Simulation summary

crystal; space group; functional; remark; result
CdZn2O3; P31m; r²SCAN+D4; -; "unit cell volume 156.7 Å³; number of atoms in the cell 12"
TiW3O8; P63mc; r²SCAN+U; -; unit cell volume (Z = 2) 277.0 Å³
Cs2K2Cu3Ag; Pmm2; HSEsol+SOC; -; "unit cell volume 297.8 Å³; number of formula units Z 1; volume per atom 37.23 Å³"
MgZn2O3; P3m1; PBE; -; "unit cell volume 147.9 Å³; number of atoms in the cell 12"
Ge2SiC3; Cm; MACE-MPA-0 (machine-learned potential); -; "unit cell volume 145.1 Å³; number of atoms in the cell 12; volume per atom 12.09 Å³"
CdHgTe2; P3m1; PBE+D3; -; "unit cell volume (4 atoms) 141.3 Å³; volume per atom 35.34 Å³"
Sc3BiC; R-3m; PET-OMat-S (machine-learned potential); -; "unit cell volume (hexagonal axes) 287.5 Å³; number of atoms in the cell 15"
LiScPb2O6; R3; PBEsol; -; "unit cell volume (hexagonal axes) 376.8 Å³; number of formula units Z 3; volume per atom 12.56 Å³"
ZrAuAl2; P4/mmm; PET-OMAD-S (machine-learned potential); -; "unit cell volume 68.51 Å³; number of atoms in the cell 4"
Ca3Ho4O9; C2/m; r2SCAN; -; unit cell volume (Z = 2) 445.1 Å³
LaNiBi; F-43m; PBEsol; -; "unit cell volume 291.2 Å³; number of formula units Z 4; volume per atom 24.26 Å³"
Hf4CrC2N3; I4mm; MACE-MPA-0 (machine-learned potential); not the ground state; "unit cell volume (Z = 2) 226.4 Å³; volume per atom 11.32 Å³"
LaHfTaO6; P312; PBE; -; "unit cell volume 130.9 Å³; number of atoms in the cell 9"
In5Bi3; I4/mcm; PBE; -; "unit cell volume 946.6 Å³; number of formula units Z 4; volume per atom 29.58 Å³"
CaCuCl4; I4/mcm; PBEsol; -; unit cell volume (Z = 4) 529.0 Å³
Sc2Zn3Si; Fmmm; vdW-DF3-opt2; -; unit cell volume (48 atoms) 791.5 Å³